Calculated properties

hybrid DFT (HSE06) predicts that a trigonal LaAu2ZnGa2(11-20) slab (space group P-3m1) (slab thickness = 6.6 Å) has a calculated band gap of 0.0 eV.
r2SCAN+rVV10 predicts that monoclinic C2H3N3S (space group P2_1/c) has a calculated band gap of 3.6 eV.
r2SCAN+rVV10 gives monoclinic SbAtBr2 (space group C2/m) a calculated band gap of 1.9 eV.
EV93 gives a (110)-cut slab of Au8Sb (approximately 13 Å thick, with Pd on the outermost Au sites) a calculated band gap of 0.0 eV.